Computed values

tetragonal BaS2SeZr (space group #123)
functional: HSE06 hybrid DFT
clamped-ion dielectric permittivity ε(∞): 8.39
refractive index: 2.90
optical birefringence: 0.013
sub-bandgap reflectance: 0.237
electronic polarisability: 22.4 Å³ per formula unit

Zn(BF4)2 (space group C2/c)
functional: HSE06 hybrid DFT
clamped-ion dielectric permittivity ε(∞): 1.87
refractive index: 1.37
optical birefringence: 0.040
sub-bandgap reflectance: 0.024
electronic polarisability: 6.72 Å³ per formula unit

rhombohedral B2BaO6V (space group #148)
functional: HSE06 hybrid DFT
clamped-ion dielectric permittivity ε(∞): 3.81
refractive index: 1.95
optical birefringence: 0.243
sub-bandgap reflectance: 0.104
electronic polarisability: 13.6 Å³ per formula unit

rhombohedral Al7CuH5LiO14 (space group #160)
functional: r2SCAN meta-GGA
clamped-ion dielectric permittivity ε(∞): 3.28
lowest optical phonon frequency at Γ: -109 cm⁻¹
highest Γ-point phonon frequency including LO–TO splitting: 1984 cm⁻¹